Computed values

compound; space group; functional; result
KGd2CuSe4; Cmcm; r2SCAN+rVV10; "minimum Cu–Se interatomic distance 2.45 Å; minimum Gd–Se interatomic distance 2.84 Å; minimum K–Se interatomic distance 3.20 Å"
Sr5Cu; Cm; r2SCAN; "minimum Sr–Cu interatomic distance 3.10 Å; closest Sr–Sr contact distance 3.95 Å"
Sc2WMoC3; Cm; r2SCAN; "minimum Mo–C interatomic distance 2.04 Å; minimum W–C interatomic distance 2.04 Å; minimum Sc–C interatomic distance 2.29 Å"
Zn6P5; R-3c; r2SCAN; "closest P–P contact distance 2.16 Å; minimum Zn–P interatomic distance 2.38 Å"
K3Ca2RuO6; C2/m; r2SCAN; "minimum Ru–O interatomic distance 2.01 Å; minimum Ca–O interatomic distance 2.35 Å; minimum K–O interatomic distance 2.63 Å"
PbGa2Cl6; C2/c; r2SCAN+rVV10; "minimum Ga–Cl interatomic distance 2.16 Å; minimum Pb–Cl interatomic distance 2.69 Å"
Ca3Cu4Al2; C2/m; r2SCAN; "minimum Cu–Al interatomic distance 2.46 Å; minimum Ca–Cu interatomic distance 2.88 Å"
RuIrTe4; P2/m; r2SCAN; "minimum Ru–Te interatomic distance 2.64 Å; minimum Ir–Te interatomic distance 2.67 Å"
Rb3Rh2O6; R-3; r2SCAN; "minimum Rh–O interatomic distance 1.98 Å; minimum Rb–O interatomic distance 2.76 Å"
Y3ScGa2; Ibam; r2SCAN; "minimum Sc–Ga interatomic distance 2.95 Å; minimum Y–Ga interatomic distance 3.00 Å"
HfRuIrZn; Pmmm; r2SCAN; "minimum Hf–Ru interatomic distance 2.70 Å; minimum Ir–Zn interatomic distance 2.70 Å"
La4BiTeS2; Imma; r2SCAN+rVV10; "minimum La–S interatomic distance 2.96 Å; minimum La–Bi interatomic distance 3.24 Å; minimum La–Te interatomic distance 3.25 Å"
MnCoZn4; C2/m; r2SCAN; "closest Zn–Zn contact distance 2.41 Å; minimum Mn–Co interatomic distance 2.62 Å"
Rb2Zn3Se4; Ibam; r2SCAN+rVV10; "minimum Zn–Se interatomic distance 2.44 Å; minimum Rb–Se interatomic distance 3.51 Å"
La2Ir4GaSn3; P-4m2; r2SCAN; "minimum Ir–Ga interatomic distance 2.61 Å; minimum Ir–Sn interatomic distance 2.61 Å; minimum La–Ir interatomic distance 3.38 Å"
CaMg4Zn2; Cmmm; r2SCAN; "closest Zn–Zn contact distance 2.45 Å; minimum Mg–Zn interatomic distance 2.76 Å; minimum Ca–Zn interatomic distance 3.30 Å"
Sc(NH3)2Br3; P-1; r2SCAN+rVV10; "minimum N–H interatomic distance 1.02 Å; minimum Sc–N interatomic distance 2.24 Å; minimum H–Br interatomic distance 2.52 Å; minimum Sc–Br interatomic distance 2.53 Å"
C6H18MnN4Se3Sn; P-1; r2SCAN+rVV10; "minimum N–H interatomic distance 1.02 Å; minimum H–C interatomic distance 1.09 Å; minimum N–C interatomic distance 1.47 Å; minimum N–Mn interatomic distance 2.21 Å; minimum Sn–Se interatomic distance 2.46 Å; minimum H–Se interatomic distance 2.52 Å"
Tl(SO4)(OH); P1; r2SCAN; "minimum H–O interatomic distance 0.98 Å; minimum S–O interatomic distance 1.47 Å; minimum Tl–O interatomic distance 2.13 Å"
Li2CaNpF8; C2; r2SCAN+U; "minimum Li–F interatomic distance 1.89 Å; minimum Np–F interatomic distance 2.24 Å; minimum Ca–F interatomic distance 2.32 Å"
Rb3KBe2F8; P-3m1; r2SCAN; "minimum Be–F interatomic distance 1.51 Å; minimum K–F interatomic distance 2.52 Å; minimum Rb–F interatomic distance 2.64 Å"
GeMoO4; I41md; r2SCAN; "minimum Ge–O interatomic distance 1.90 Å; minimum Mo–O interatomic distance 1.97 Å"
Y6UO12; R-3; r2SCAN; "minimum U–O interatomic distance 2.08 Å; minimum Y–O interatomic distance 2.21 Å"
La2Mg17Ru4; I-42m; r2SCAN; "minimum La–Ru interatomic distance 2.46 Å; minimum Mg–Ru interatomic distance 2.73 Å; closest Mg–Mg contact distance 2.91 Å"